DFT results

Crystal, Space group, System, Functional, Remark, Result
gallium antimonide-I, -, vacancy–Te defect pair (V(Sb)–Te(Sb)), HSE06 hybrid DFT, Te_Sb–v_Sb(0) can rearrange into a lower defect; the host may rearrange around Te_Sb–v_Sb(0); Te_Sb–v_Sb can rearrange into a lower defect; v_Sb can rearrange into a lower defect, binding energy Eb (isolated defects minus complex) for Fermi energy at mid-gap 0.65 eV; binding energy Eb (isolated defects minus complex) for neutral defects 1.16 eV
rutile germania, -, vacancy–Ga defect pair (V(O)–Ga(Ge)), PBE0, -, binding energy Eb (isolated defects minus complex) for Ga(Ge)^{-} + V(O)^{2+} → (Ga(Ge)-V(O))^{+} 1.08 eV; binding energy Eb (isolated defects minus complex) for Ga(Ge)^{-} + V(O)^{0} → (Ga(Ge)-V(O))^{-} 0.35 eV
monoclinic HfO2, P21/c, Al on Hf's site next to Zr on Hf's site, PBE0, -, binding energy Eb (isolated defects minus complex) for Al(Hf)^{0} + Zr(Hf)^{0} → (Al(Hf)-Zr(Hf))^{0} 0.01 eV; binding energy Eb (isolated defects minus complex) for Al(Hf)^{-} + Zr(Hf)^{0} → (Al(Hf)-Zr(Hf))^{-} 0.03 eV
alpha-germanium, -, Al–Al defect pair (Al(Ge)–Al(Ge)), HSE06 hybrid DFT, -, binding energy Eb (isolated defects minus complex) for Al(Ge)^{-} + Al(Ge)^{-} + h⁺ → (Al(Ge)-Al(Ge))^{-} -0.52 eV; binding energy Eb (isolated defects minus complex) for Al(Ge)^{-} + Al(Ge)^{-} → (Al(Ge)-Al(Ge))^{2-} -0.82 eV
ordered Hf0.5Zr0.5O2, Pc, "Ga–Al defect pair (Ga(Hf)–Al(Zr)), an ordered alloy", HSE06 hybrid DFT, the host may rearrange around Al_Zr–Ga_Hf(+1); the host may rearrange around Ga_Hf(+1), binding energy Eb (isolated defects minus complex) for Al(Zr)^{0} + Ga(Hf)^{+} → (Al(Zr)-Ga(Hf))^{+} 1.32 eV
β-Ga2O3, C2/m, N on O's site next to a vacancy of O, PBE0, -, binding energy Eb (isolated defects minus complex) for N(O)^{+} + V(O)^{2+} → (N(O)-V(O))^{3+} -0.47 eV; binding energy Eb (isolated defects minus complex) for N(O)^{0} + V(O)^{2+} → (N(O)-V(O))^{2+} 0.11 eV; binding energy Eb (isolated defects minus complex) for N(O)^{-} + V(O)^{2+} → (N(O)-V(O))^{+} 1.17 eV; binding energy Eb (isolated defects minus complex) for N(O)^{-} + V(O)^{0} → (N(O)-V(O))^{-} 0.28 eV
4H-SiC, P63mc, B on Si's site next to a vacancy of C, r2SCAN meta-GGA, -, binding energy Eb (isolated defects minus complex) for B(Si)^{-} + V(C)^{2+} → (B(Si)-V(C))^{+} 2.30 eV; binding energy Eb (isolated defects minus complex) for B(Si)^{-} + V(C)^{+} → (B(Si)-V(C))^{0} 1.77 eV; binding energy Eb (isolated defects minus complex) for B(Si)^{-} + V(C)^{0} → (B(Si)-V(C))^{-} 0.92 eV
m-zirconium dioxide, -, Si–Ga defect pair (Si(Zr)–Ga(Zr)), HSE06 hybrid DFT, the host may rearrange around Ga_Zr–Si_Zr(+2); the host may rearrange around Ga_Zr(+2); a level of Ga_Zr–Si_Zr may be missing, binding energy Eb (isolated defects minus complex) for Fermi level at the host's own trapped hole's level 0.56 eV
cubic gallium(III) arsenide, -, Si–O defect pair (Si(As)–O(As)), HSE06 hybrid DFT, the host may rearrange around O_As–Si_As(-2); the host may rearrange around O_As(-1), binding energy Eb (isolated defects minus complex) for Fermi energy at the conduction band edge -0.11 eV
alpha-aluminum oxide, -, Zn–La defect pair (Zn(Al)–La(Al)), HSE06 hybrid DFT, -, binding energy Eb (isolated defects minus complex) for Fermi energy at mid-gap 0.11 eV; binding energy Eb (isolated defects minus complex) for Fermi energy at the conduction band edge 0.11 eV; binding energy Eb (isolated defects minus complex) for neutral defects 0.75 eV
zinc-blende SiGe, F-43m, "Ga on Si's site next to Ga on Si's site, an ordered alloy", HSE06 hybrid DFT, -, binding energy Eb (isolated defects minus complex) for Fermi energy at the valence band edge 0.10 eV; binding energy Eb (isolated defects minus complex) for Fermi energy at mid-gap -0.31 eV; binding energy Eb (isolated defects minus complex) for Fermi energy at the conduction band edge -0.31 eV; binding energy Eb (isolated defects minus complex) for neutral defects 0.10 eV
alpha-SnO, P4/nmm, vacancy of Sn next to interstitial H, HSE06 hybrid DFT, -, binding energy Eb (isolated defects minus complex) for Fermi energy at the valence band edge 1.70 eV; binding energy Eb (isolated defects minus complex) for Fermi energy at mid-gap 1.70 eV; binding energy Eb (isolated defects minus complex) for Fermi energy at the conduction band edge 1.70 eV; binding energy Eb (isolated defects minus complex) for neutral defects 2.31 eV
wurtzite AlN, P63mc, O on N's site next to Zr on Al's site, r2SCAN meta-GGA, -, binding energy Eb (isolated defects minus complex) for O(N)^{+} + Zr(Al)^{+} → (O(N)-Zr(Al))^{2+} -0.54 eV; binding energy Eb (isolated defects minus complex) for O(N)^{+} + Zr(Al)^{0} → (O(N)-Zr(Al))^{+} 0.44 eV; binding energy Eb (isolated defects minus complex) for O(N)^{+} + Zr(Al)^{-} → (O(N)-Zr(Al))^{0} 1.32 eV; binding energy Eb (isolated defects minus complex) for O(N)^{-} + Zr(Al)^{0} → (O(N)-Zr(Al))^{-} 1.67 eV; binding energy Eb (isolated defects minus complex) for O(N)^{-} + Zr(Al)^{-} → (O(N)-Zr(Al))^{2-} 1.50 eV
hexagonal La2O3, P-3m1, Si on La's site next to interstitial O, PBE0, the host may rearrange around O_i(+2), binding energy Eb (isolated defects minus complex) for Si(La)^{+} + O(i)^{2+} → (Si(La)-O(i))^{3+} -0.25 eV
wurtzite gallium(III) nitride, -, vacancy–Mg defect pair (V(N)–Mg(Ga)), HSE06 hybrid DFT, -, binding energy Eb (isolated defects minus complex) for Mg(Ga)^{-} + V(N)^{3+} → (Mg(Ga)-V(N))^{2+} 1.58 eV; binding energy Eb (isolated defects minus complex) for Mg(Ga)^{-} + V(N)^{+} → (Mg(Ga)-V(N))^{0} 0.85 eV
C, Fd-3m, Al on C's site next to S on C's site, r2SCAN meta-GGA, -, binding energy Eb (isolated defects minus complex) for Al(C)^{-} + S(C)^{2+} → (Al(C)-S(C))^{+} 2.53 eV; binding energy Eb (isolated defects minus complex) for Al(C)^{-} + S(C)^{+} → (Al(C)-S(C))^{0} 1.01 eV; binding energy Eb (isolated defects minus complex) for Al(C)^{-} + S(C)^{0} → (Al(C)-S(C))^{-} 0.33 eV